First-principles data

At the r2SCAN, with independent particles level, the Ti-W compound Ti$_{2}$W in P-3m1 shows a film extinction coefficient at 193 nm of 2.42, a film refractive index at 193 nm of 0.80 and a thickness needed to block 193 nm light to OD 3 of 47 nm.